DFT results

| formula | symmetry | system | theory | remark | change of the net moment by a vacancy [μB] |
|---|---|---|---|---|---|
| Pt2CdSb | Pbcm | neutral Cd vacancy | r²SCAN+rVV10 | - | 0.00 |
| InGaAs2 | Pca21 | neutral In vacancy | r²SCAN+rVV10 | - | 0.00 |
| Zr15SbO7N17 | P1 | neutral N-site vacancy | r²SCAN | - | 1 |
| NaSr3CdAsS3 | R3m | neutral S vacancy | r²SCAN | - | 0.00 |
| cuspidine-type Pr4Ga2O9 | - | neutral O-site vacancy | r²SCAN | 4f moments left out | 0.00 |